## Al (space group Fm-3m)
vdW-DF-cx results
volume of the conventional unit cell (4 atoms): 65.40 Å³
volume per atom: 16.35 Å³

## monoclinic Zn3STe2 (space group Cm)
PET-OMat-S (machine-learned potential) results
volume of the conventional unit cell (24 atoms): 629.5 Å³
volume per atom: 26.23 Å³

## ScFe4Zn (space group P63mc)
r²SCAN results
volume of the conventional unit cell (Z = 2): 166.2 Å³
volume per atom: 13.85 Å³

## trigonal HfTe2 (space group P-3m1)
LDA results
volume of the conventional unit cell (3 atoms): 84.07 Å³

## LiRa4Bi3O12 (space group Im-3m)
r²SCAN results
volume of the conventional unit cell: 639.2 Å³
number of formula units Z: 2
volume per atom: 15.98 Å³

## cubic RuSi2 (space group Fm-3m)
PBEsol results
volume of the conventional unit cell: 178.4 Å³
number of formula units Z: 4

## orthorhombic Ba2HgS5 (space group Pnma)
optB88-vdW results
volume of the conventional unit cell: 886.7 Å³
number of atoms in the cell: 32
volume per atom: 27.71 Å³

## ZrTa2Al4 (space group I4/mmm)
PBEsol results
volume of the conventional unit cell: 241.0 Å³
number of atoms in the cell: 14

## YNbSi (space group P4/nmm)
LDA results
volume of the conventional unit cell (6 atoms): 118.4 Å³

## monoclinic Sb2Te3 (space group C2/m)
r2SCAN+D4 results
volume of the conventional unit cell: 1372 Å³
number of formula units Z: 8

## ErPdSb (space group F-43m)
RPBE results
volume of the conventional unit cell (Z = 4): 290.4 Å³

## Na3LaH2O2 (space group Pmma)
r²SCAN results
volume of the conventional unit cell: 240.2 Å³
number of formula units Z: 2
volume per atom: 15.01 Å³

## monoclinic HfSnS2Se2 (space group Pm)
PBE+D3(BJ) results
volume of the conventional unit cell (6 atoms): 143.4 Å³

## trigonal Zn2Hg4S3Te3 (space group P3m1)
PBEsol results
volume of the conventional unit cell (12 atoms): 331.9 Å³

## monoclinic KCaNiCl6 (space group C2)
r2SCAN+U+rVV10 results
volume of the conventional unit cell (18 atoms): 494.5 Å³
volume per atom: 27.47 Å³

## CsCoSe2 (space group C2/m)
PBEsol results
volume of the conventional unit cell (8 atoms): 181.7 Å³

## orthorhombic SrPb3S4 (space group Cmmm)
HSE06+D3 results
volume of the conventional unit cell: 410.2 Å³
number of formula units Z: 2

## hexagonal SrHOBr (space group P63mc)
HSEsol+SOC results
volume of the conventional unit cell: 155.8 Å³
number of formula units Z: 2

## Sc2PAs (space group R-3m)
OFR2 results
volume of the conventional unit cell (hexagonal axes): 231.1 Å³
number of atoms in the cell: 12

## tetragonal ordered GaSb0.5P0.5 (space group P-4m2)
HSE06 results
volume of the conventional unit cell: 97.63 Å³
number of atoms in the cell: 4
volume per atom: 24.41 Å³

## orthorhombic In2GeS (space group Pmn21)
PET-OMat-S (machine-learned potential) results
volume of the conventional unit cell (8 atoms): 233.8 Å³

## Ir
r²SCAN results
volume of the conventional unit cell (4 atoms): 56.85 Å³

## monoclinic C15H18N2O3 (space group P21)
r2SCAN+rVV10 results
volume of the conventional unit cell (76 atoms): 675.6 Å³
volume per atom: 8.890 Å³

## CaZrMn4Si4 (space group P4/mmm)
r²SCAN results
volume of the conventional unit cell: 152.9 Å³
number of atoms in the cell: 10
volume per atom: 15.29 Å³

## triclinic MgBeSnPbP2As2 (space group P1)
SG4 results
volume of the conventional unit cell: 189.1 Å³
number of formula units Z: 1

## cubic Ta7Fe (space group Im-3m)
PBEsol results
volume of the conventional unit cell (16 atoms): 266.8 Å³

## hexagonal BaAgZn (space group P-6m2)
r²SCAN results
volume of the conventional unit cell (Z = 1): 86.97 Å³
volume per atom: 28.99 Å³

## tetragonal CeIr2Sn2 (space group P4/nmm)
r²SCAN results
remark: doubtful
volume of the conventional unit cell: 216.0 Å³
number of atoms in the cell: 10

## monoclinic LaHfF7 (space group P21)
r²SCAN results
volume of the conventional unit cell (18 atoms): 310.9 Å³
volume per atom: 17.27 Å³

## MgTaCO (space group P4/nmm)
r2SCAN+rVV10 results
volume of the conventional unit cell: 83.76 Å³
number of atoms in the cell: 8

## cubic ScCuSb (space group F-43m)
r²SCAN results
volume of the conventional unit cell (Z = 4): 237.7 Å³

## cubic MgRuRhSi (space group F-43m)
SevenNet-0 (machine-learned potential) results
volume of the conventional unit cell (16 atoms): 215.8 Å³